Computed values

Crystal, Space group, Case, Method, Remark, Result
Pnma SrZrO3(001) on top of Pn-3m Cu2O(110), -, -, r2SCAN+rVV10, -, minimum atom–atom distance between film and substrate 1.80 Å
ScPo (scandium polonide), P6_3/mmc, -, r²SCAN, -, "minimum plasma frequency over all directions 1.99 eV; largest principal plasma frequency 3.93 eV; ρλ product 23.7 10⁻¹⁶ Ω m²; resistivity × electron MFP, best axis 12.9 10⁻¹⁶ Ω m²; ρλ figure of merit along the least favorable axis 41.0 10⁻¹⁶ Ω m²; root mean square Fermi velocity 3.51 10⁵ m/s"
Ag2BeSiSe4, I-4, silicon-on-selenium antisite, HSE06, -, (+1/0) thermodynamic transition level above the valence band edge 0.40 eV; donor ionization energy (+1/0) 2.04 eV; acceptor ionization energy (0/−1) 1.35 eV; (0/−1) thermodynamic transition level below the conduction band edge 1.09 eV
Zn2GaPN4, I-4, -, PBEsol, -, m_e* 0.29 mₑ
LaMgB3O7, Cmme, -, r²SCAN, -, largest ω_LO among the polar modes 1357 cm-1
LaBiO4, C2/c, "neutral lanthanum vacancy, in the lanthanum-rich limit", r²SCAN, "ends as another defect, in which one Bi atom has moved into the empty site", change in total magnetization 1 μ_B
Li2CaSnO4, I-42m, -, HSE06, -, calculated min. direct gap 4.54 eV
BaCaInN, Cmcm, -, r2SCAN+rVV10, -, Drude plasma energy ħΩ_p 2.29 eV; √⟨v_F²⟩ 3.93 ×10⁵ m/s; electrical resistivity times electron MFP 41.8 ×10⁻¹⁶ Ω m²; minimum plasma energy ħω_p 0.41 eV; largest intraband plasma frequency 3.07 eV; ρ × λ (best axis) 26.1 ×10⁻¹⁶ Ω m²